Within HSE06+D3, SiAsS in P-1 is found to have a unit cell volume of 143.5 Å³, a number of formula units Z of 2 and a volume per atom of 23.91 Å³.

Within mBEEF, Nb3B2 in P4/mbm is found to have a unit cell volume (Z = 2) of 124.5 Å³.